Simulation summary

Ag1 Ba1 Ga1 Mg2 (I4mm, tetragonal) | MACE-MPA-0 (machine-learned potential) | cell volume V: 266.9 Å³ | number of formula units Z: 2 | volume per atom: 26.69 Å³
In4 S3 Sn1 (I4/mmm, tetragonal) | hybrid DFT (HSE06) | volume of the conventional unit cell (Z = 2): 375.9 Å³
NaScSi2O6 (C2/c) | hybrid DFT (HSE06) | unit cell volume (Z = 4): 458.8 Å³
2H-CuAlO2 (P63/mmc) | PET-MAD-S 1.6 (machine-learned potential) | unit cell volume: 79.35 Å³ | number of atoms in the cell: 8 | volume per atom: 9.919 Å³
La1 P2 (Cc, monoclinic) | r²SCANh | unit-cell volume: 1114 Å³ | number of atoms in the cell: 48 | volume per atom: 23.20 Å³
Al4P2AsSb (Pmm2) | DFT (PBE) | unit cell volume (8 atoms): 188.9 Å³ | volume per atom: 23.61 Å³
SrLaRh (Pnma) | DFT (PBE) | cell volume (12 atoms): 361.7 Å³
Cu2 S3 Tl2 (Pnma, orthorhombic) | DFT (r2SCAN) | unit cell volume (Z = 4): 619.9 Å³
C18H16O2 (P2_1/c, monoclinic) | r²SCAN+D3(BJ) | unit cell volume: 629.7 Å³ | number of formula units Z: 2
In2 Sc1 Sn2 (Cmmm, orthorhombic) | DFT (r2SCAN) | conventional cell volume: 494.8 Å³ | number of formula units Z: 4 | volume per atom: 24.74 Å³
BaMg2PAs (P3m1) | vdW-DF3-opt1 | unit-cell volume: 128.0 Å³ | number of atoms in the cell: 5
Cd1 Na2 Se4 Si1 (I-4, tetragonal) | r²SCAN+rVV10 | unit-cell volume: 432.5 Å³ | number of atoms in the cell: 16 | volume per atom: 27.03 Å³
NbZr2Ta5Si4 (Cmm2) | MACE-MPA-0 (machine-learned potential) | unit cell volume (24 atoms): 405.4 Å³ | volume per atom: 16.89 Å³
Ag1 Au2 In2 Ni3 (C222, orthorhombic) | DFT (r2SCAN) | conventional cell volume: 246.7 Å³ | number of atoms in the cell: 16 | volume per atom: 15.42 Å³
Ca3SiO (Pnma) | hybrid DFT (HSE06) | unit cell volume (Z = 4): 417.0 Å³
Mg45 Nd12 Sc1 (R-3m, rhombohedral) | DFT (r2SCAN) | unit cell volume (hexagonal axes): 4510 Å³ | number of formula units Z: 3